Calculations on YAg₂Al (110) (Fm3̄m) (4.8 Å film) with HSE06 yield an electronic density of states near the Fermi level (within about 0.2 eV) of 0.346 states/eV per atom. Calculations on hcp Al (P63/mmc) (+0.8% uniaxial strain along [0001]) with OFR2 yield an electronic density of states near the Fermi level (within about 0.2 eV) of 0.416 states/eV per atom and an average v_F of 14.44 10⁵ m/s. With r²SCAN+SOC, we obtain for the (010) surface of Mg2La3Au3Sn (Amm2) (19.6 Å film) an electronic density of states near the Fermi level (within about 0.2 eV) of 0.678 states/eV per atom. Calculations on CaCu₄As₂ (R3̄m) (+1.2% shear strain between [11-20] and [1-100]) with PBEsol yield an electronic density of states near the Fermi level (within about 0.2 eV) of 0.215 states/eV per atom, a strain-induced change in total energy of 0.358 meV/atom and a τ_shear of 0.609 GPa. With GAM, we obtain for La₃Pt₂CuIn₃ (P6̄2m) (+3% shear strain between [0001] and [1-100]) an electronic density of states near the Fermi level (within about 0.2 eV) of 0.637 states/eV per atom, a strain-induced change in total energy of -14.23 meV/atom and a τ_shear of 1.559 GPa. With r²SCAN, we obtain for Zr₆GaP₂ (P6̄2m) (remark: doubtful: the average over energy may be far from the value at the Fermi level itself, and can even change the other way) an electronic density of states near the Fermi level (within about 0.2 eV) of 0.301 states/eV per atom. Calculations on titanium carbide (P6̄m2) with r²SCAN yield an electronic density of states near the Fermi level (within about 0.2 eV) of 0.169 states/eV per atom and an average v_F of 2.572 10⁵ m/s. With TM, we obtain for bismuth oxytelluride (I4/mmm) (+0.8% biaxial strain in the (001) plane) an electronic density of states near the Fermi level (within about 0.2 eV) of 0.048 states/eV per atom, a strain-induced change in total energy of 1.114 meV/atom and a mean in-plane stress (negative in compression) of 1.353 GPa. With vdW-DF-cx, we obtain for Ni₅GaSe₂ (I4/mmm) (-3% biaxial strain in the (001) plane) an electronic density of states near the Fermi level (within about 0.2 eV) of 0.474 states/eV per atom. With HSE06, we obtain for the (001) surface of SrPd4Si2 (P42/mnm) (9.4 Å film) (remark: doubtful) an electronic density of states near the Fermi level (within about 0.2 eV) of 0.505 states/eV per atom. With r²SCAN, we obtain for Ba₉Ga₄ (110) (I4/m) (9.4 Å film) an electronic density of states near the Fermi level (within about 0.2 eV) of 1.366 states/eV per atom. Calculations on UWN4 (P4/mmm) (+0.5% biaxial strain in the (001) plane) with SG4 yield an electronic density of states near the Fermi level (within about 0.2 eV) of 0.391 states/eV per atom, a strain-induced change in total energy of 1.056 meV/atom and a mean in-plane stress (negative in compression) of 3.332 GPa. Calculations on LuScSi (I4/mmm) (-3% biaxial strain in the (001) plane) with rMS-RPBEl yield an electronic density of states near the Fermi level (within about 0.2 eV) of 1.120 states/eV per atom, a strain-induced change in total energy of 25.46 meV/atom and a mean in-plane stress (negative in compression) of -5.694 GPa. With PBEsol, we obtain for IrNi₂ (001) (I4/mmm) (5.1 Å film) (remark: doubtful) an electronic density of states near the Fermi level (within about 0.2 eV) of 1.984 states/eV per atom. Calculations on Ba2Cu6In (P-3m1) with TM yield an electronic density of states near the Fermi level (within about 0.2 eV) of 0.527 states/eV per atom. Calculations on ordered YP₀.₂₅Sb₀.₇₅ (Cmmm) with LDA+U yield an electronic density of states near the Fermi level (within about 0.2 eV) of 0.154 states/eV per atom. Calculations on Pt₃Ni₂In (P4/mmm) with PBEsol+SOC yield an electronic density of states near the Fermi level (within about 0.2 eV) of 1.163 states/eV per atom, a maximum spin magnetic moment on a single atom of 0.481 μB and a largest single-atom μ_orb (magnitude) of 0.073 μB. With HSE06, we obtain for Pd₈As₂P (100) (C2/m) (20.2 Å film) an electronic density of states near the Fermi level (within about 0.2 eV) of 0.293 states/eV per atom. Calculations on AgSnSb (P3m1) with PBEsol yield an electronic density of states near the Fermi level (within about 0.2 eV) of 0.451 states/eV per atom and an average v_F of 9.732 10⁵ m/s. Calculations on RuCuZn2 (P4/mmm) with vdW-DF3-opt2 yield an electronic density of states near the Fermi level (within about 0.2 eV) of 0.394 states/eV per atom and an average v_F of 4.539 10⁵ m/s. With TASK, we obtain for AgCuNiSn (010) (Ama2) (4.5 Å film) an electronic density of states near the Fermi level (within about 0.2 eV) of 0.413 states/eV per atom. Calculations on FePdCu₂ (P4mm) (+1% uniaxial strain along [100]) with PBEsol yield an electronic density of states near the Fermi level (within about 0.2 eV) of 0.608 states/eV per atom, an average v_F of 4.256 10⁵ m/s, a spin polarization ratio near the Fermi energy of -43.37 %, a maximum spin magnetic moment on a single atom of 2.759 μB, a strain-induced change in total energy of 0.658 meV/atom and a uniaxial stress σ (positive in tension) of 1.511 GPa. Calculations on FePtNi (I4mm) (+2.4% biaxial strain in the (110) plane) with SCAN yield an electronic density of states near the Fermi level (within about 0.2 eV) of 0.680 states/eV per atom, an average v_F of 4.762 10⁵ m/s, a spin polarization ratio near the Fermi energy of -52.14 % and a maximum spin magnetic moment on a single atom of 3.175 μB. Calculations on PtNi₄Cu₄ (100) (I4/mmm) (7.6 Å film) with PBEsol yield an electronic density of states near the Fermi level (within about 0.2 eV) of 1.174 states/eV per atom, a spin polarization ratio near the Fermi energy of -56.44 % and a maximum spin magnetic moment on a single atom of 0.635 μB. With r²SCAN+rVV10, we obtain for TaNiSi3 (Cmmm) an electronic density of states near the Fermi level (within about 0.2 eV) of 0.443 states/eV per atom. With r²SCAN, we obtain for TiGa2Al (I4/mmm) an electronic density of states near the Fermi level (within about 0.2 eV) of 0.382 states/eV per atom, an average v_F of 5.247 10⁵ m/s, an orientationally averaged unscreened plasma frequency of 4.581 eV, a ħω_p,ab of 4.668 eV, an intraband plasma frequency ω_p (E ∥ c) of 4.402 eV and a ρ × λ (directional average) of 14.61 10⁻¹⁶ Ω m². Calculations on FeCoNi₂ (I4/mmm) (-2.4% biaxial strain in the (001) plane) with PBEsol yield an electronic density of states near the Fermi level (within about 0.2 eV) of 0.606 states/eV per atom, an average v_F of 3.719 10⁵ m/s, a spin polarization ratio near the Fermi energy of -45.49 %, a maximum spin magnetic moment on a single atom of 2.649 μB, a strain-induced change in total energy of 15.72 meV/atom and a mean in-plane stress (negative in compression) of -10.06 GPa. With r²SCAN, we obtain for CaCu2Si (R-3m) an electronic density of states near the Fermi level (within about 0.2 eV) of 0.317 states/eV per atom and an average v_F of 7.104 10⁵ m/s. With PBEsol, we obtain for NbMoIr6 (P-6m2) (+2.4% uniaxial strain along [1-100]) (remark: doubtful: the average over energy may be far from the value at the Fermi level itself, and can even change the other way) an electronic density of states near the Fermi level (within about 0.2 eV) of 0.483 states/eV per atom. With MS-B86bl, we obtain for HfAu (P4/nmm) an electronic density of states near the Fermi level (within about 0.2 eV) of 0.487 states/eV per atom and an average v_F of 5.082 10⁵ m/s. With PBEsol, we obtain for HfTa₃C₃Si (R3m) an electronic density of states near the Fermi level (within about 0.2 eV) of 0.458 states/eV per atom. With LDA, we obtain for a two-dimensional crystal of TiMnS₄ (P2/m) (1 layer) an electronic density of states near the Fermi level (within about 0.2 eV) of 0.291 states/eV per atom, a spin polarization ratio near the Fermi energy of -40.57 % and a maximum spin magnetic moment on a single atom of 2.604 μB.